{"compound": "Na2Cu7O2(SeO3)4Cl4", "space_group": "P-1", "method": "r2SCAN meta-GGA", "unit cell volume [Å³]": 473.1, "number of formula units Z": 1, "volume per atom [Å³]": 15.26}
{"compound": "HgPbSeTe", "space_group": "Pmm2, orthorhombic", "method": "DFT (PBEsol)", "unit cell volume [Å³]": 147.1, "number of formula units Z": 1}
{"compound": "Cu2LaSc", "space_group": "Fm-3m, cubic", "method": "r2SCAN meta-GGA", "unit cell volume [Å³]": 333.5, "number of formula units Z": 4}
{"compound": "I4LiNa3", "space_group": "P-43m, cubic", "method": "PET-OMAD-S (machine-learned potential)", "unit cell volume [Å³]": 324.8, "number of formula units Z": 1, "volume per atom [Å³]": 40.60}
{"compound": "Al3As4In", "space_group": "R3m, rhombohedral", "method": "GFN1-xTB (tight binding)", "unit cell volume (hexagonal axes) [Å³]": 545.6, "number of formula units Z": 3}
{"compound": "AuNaTe", "space_group": "P6_3/mmc, hexagonal", "method": "DFT (PBE)", "unit cell volume [Å³]": 170.1, "number of formula units Z": 2}
{"compound": "Pb3STe2", "space_group": "I4/mmm, tetragonal", "method": "AM05", "unit cell volume [Å³]": 374.5, "number of atoms in the cell": 12}
{"compound": "Gd5CuBi3", "space_group": "P63/mcm", "method": "r²SCAN+rVV10", "unit cell volume [Å³]": 488.9, "number of formula units Z": 2, "volume per atom [Å³]": 27.16}
{"compound": "cubic BaTiO3", "space_group": "Pm-3m", "method": "PBEsol+U", "unit cell volume [Å³]": 64.81, "number of atoms in the cell": 5, "volume per atom [Å³]": 12.96}
{"compound": "CoGe2Ni3Si2", "space_group": "Pm, monoclinic", "method": "DFT (PBEsol)", "unit cell volume (8 atoms) [Å³]": 98.67}
{"compound": "h-scandium nitride", "space_group": "P6_3/mmc, hexagonal", "method": "SevenNet-0 (machine-learned potential)", "unit cell volume [Å³]": 53.81, "number of formula units Z": 2, "volume per atom [Å³]": 13.45}
{"compound": "F6TaTl", "space_group": "Fm-3m, cubic", "method": "r²SCAN0", "unit cell volume (Z = 4) [Å³]": 841.3}